trigonal MgCl2(0001)/6H SiC(0001)B heterojunction by r²SCAN+rVV10 with HSE06 band edges => hole barrier from MgCl2 into SiC -4.08 eV, electron barrier from SiC into MgCl2 0.00942 eV
hexagonal SrIn2P2(0001)/tetragonal Sr3SiO5(101) heterojunction by r²SCAN+rVV10 with HSE06 band edges => hole barrier from SrIn2P2 into Sr3SiO5 2.89 eV, electron barrier from Sr3SiO5 into SrIn2P2 -1.72 eV